DFT results

SOGGA gives MgCdHg2Se4 (space group P3m1) a volume of the conventional unit cell of 445.2 Å³, a number of atoms in the cell of 16 and a volume per atom of 27.82 Å³.

r2SCAN+rVV10 predicts that GeWS2Se2 (space group C2/m) has a cell volume V of 256.3 Å³, a number of atoms in the cell of 12 and a volume per atom of 21.36 Å³.

DFT-r2SCAN predicts that HgP2 (space group Pna21) has a unit cell volume of 276.4 Å³, a number of formula units Z of 4 and a volume per atom of 23.03 Å³.

DFT-r2SCAN gives Cs₂Cu₂TiSe₄ (space group P4₂/mcm, #132) a unit cell volume (18 atoms) of 497.2 Å³ and a volume per atom of 27.62 Å³.

PET-OMat-S (machine-learned potential) gives Mn₃CoNi₂ (space group P4/mmm, #123) a unit-cell volume (Z = 1) of 72.95 Å³.

PET-OMAD-S (machine-learned potential) predicts that Ba₈Au₂P (space group C2/m, #12) has a conventional cell volume of 1039 Å³ and a number of atoms in the cell of 22.

DFT-PBE gives LaCl (space group Fm-3m) a unit cell volume (8 atoms) of 200.7 Å³.

DFT-r2SCAN predicts that MgRuO₄ (space group P2/c, #13) has a cell volume V of 128.6 Å³, a number of formula units Z of 2 and a volume per atom of 10.72 Å³.

DFT-PBE gives TaAs2 (space group I4/mmm) a unit-cell volume (Z = 2) of 101.7 Å³.

DFT-HSE06 gives Cs₈Pb₇SnO₁₂ (space group P2₁/m, #11) a volume of the conventional unit cell (Z = 2) of 1634 Å³ and a volume per atom of 29.17 Å³.

DFT-r2SCAN gives SrAl₈ (space group I4/mmm, #139) a conventional cell volume (18 atoms) of 344.5 Å³.

DFT-r2SCAN gives CoCu₂S₄ (space group Imma, #74) a cell volume V (28 atoms) of 439.5 Å³ and a volume per atom of 15.70 Å³.

PET-OMat-S (machine-learned potential) predicts that ZrPtSi (space group F4̄3m, #216) has a unit cell volume (Z = 4) of 229.8 Å³ and a volume per atom of 19.15 Å³.

PBEsol+D3 predicts that CsNaLiLaI₆ (space group R3, #146) has a unit-cell volume (hexagonal axes) of 1170 Å³ and a number of atoms in the cell of 30.

DFT-HSE06 predicts that brownmillerite dicalcium aluminate has a unit-cell volume of 406.1 Å³, a number of atoms in the cell of 36 and a volume per atom of 11.28 Å³.

PET-OMAD-S+D3(BJ) (machine-learned potential) gives 2H delafossite silver indium oxide a volume of the conventional unit cell of 114.8 Å³, a number of atoms in the cell of 8 and a volume per atom of 14.35 Å³.

DFT (LDA) gives PtF₂Br₂ (space group Cmmm, #65) a conventional cell volume of 169.2 Å³ and a number of formula units Z of 2.

DFT-r2SCAN gives CsAuHgSe₂ (space group Cmme, #67) a conventional cell volume (20 atoms) of 644.3 Å³ and a volume per atom of 32.21 Å³.

DFT-PBEsol predicts that strontium nitride hydride (Sr₂NH) (space group P3̄m1, #164) has a unit cell volume (Z = 1) of 75.86 Å³.

MACE-MPA-0 (machine-learned potential) gives Al₃LuSc₂O₉ (space group P3m1, #156) a volume of the unit cell (Z = 1) of 183.3 Å³.

AM05 gives bismuth tantalate (BiTaO₄) (space group Cmmm, #65) a unit cell volume of 172.0 Å³ and a number of formula units Z of 2.

r2SCAN+U predicts that Y₂NiAlO₆ (space group P2₁/c, #14) has a unit cell volume (20 atoms) of 209.6 Å³.

AM05 predicts that HfO2 (space group P42/nmc) has a volume of the unit cell of 65.63 Å³ and a number of atoms in the cell of 6.

PET-OMat-S (machine-learned potential) gives PdNiIn3 (space group P-3m1) a volume of the conventional unit cell (Z = 2) of 195.2 Å³.